Calculated properties

Q: What does MACE-MPA-0 (machine-learned potential) give for BaSrPt2Ga2 in No. 164?
A: The minimum optical phonon frequency ω_min at the Γ point (imaginary modes negative) is 43.60 cm⁻¹.

Task: estimate the r2SCAN+D3(BJ) result for BiS2 in No. 12.
Answer: minimum optical phonon frequency ω_min at the Γ point (imaginary modes negative) 26.73 cm⁻¹

Q: What does DFT (r2SCAN) give for RbLiZnF6 in No. 149 (ε_[0001] = +0.75%, uniaxial)?
A: The minimum optical phonon frequency ω_min at the Γ point (imaginary modes negative) is 64.46 cm⁻¹.

Q: What does hybrid DFT (HSE06) give for WAl in Fd-3m?
A: The minimum optical phonon frequency ω_min at the Γ point (imaginary modes negative) is 151.7 cm⁻¹.

Task: estimate the DFT (PBEsol) result for LaPd2Ag3 in No. 191.
Answer: minimum optical phonon frequency ω_min at the Γ point (imaginary modes negative) 41.59 cm⁻¹, phonon-limited in-plane resistivity ρab at room temperature 16.78 μΩ-cm, c-axis resistivity due to electron-phonon scattering at room temperature 8.651 μΩ-cm, electron-phonon interaction constant lambda 0.144 and electron mean free path at room temperature 19.85 nm

Task: estimate the HSE06+D3(BJ) result for In4SeS3 in No. 8 ((100) plane strained biaxially by +0.5%).
Answer: minimum optical phonon frequency ω_min at the Γ point (imaginary modes negative) 46.93 cm⁻¹

Task: estimate the hybrid DFT (HSE06) result for AlTaNi2 in No. 123.
Answer: minimum optical phonon frequency ω_min at the Γ point (imaginary modes negative) 139.2 cm⁻¹

Q: What does PET-OMat-S (machine-learned potential) give for MgNi3S4 in P-43m?
A: The minimum optical phonon frequency ω_min at the Γ point (imaginary modes negative) is 92.78 cm⁻¹.

Task: estimate the MACE-MPA-0 (machine-learned potential) result for MgTiO3 in Cmcm.
Answer: minimum optical phonon frequency ω_min at the Γ point (imaginary modes negative) -104.3 cm⁻¹

Task: estimate the DFT (r2SCAN) result for chalcopyrite-type ZnSnSb2 ((001) plane strained biaxially by +3.6%).
Answer: minimum optical phonon frequency ω_min at the Γ point (imaginary modes negative) 51.27 cm⁻¹

Q: What does DFT (r2SCAN) give for CdHg5S4Te2 in P3m1 (+2% uniaxial strain along [11-20])?
A: The minimum optical phonon frequency ω_min at the Γ point (imaginary modes negative) is 13.18 cm⁻¹.

Task: estimate the PET-OMAD-S+D3(BJ) (machine-learned potential) result for YHBrI in No. 186 (ε_[0001] = +2%, uniaxial).
Answer: minimum optical phonon frequency ω_min at the Γ point (imaginary modes negative) 20.54 cm⁻¹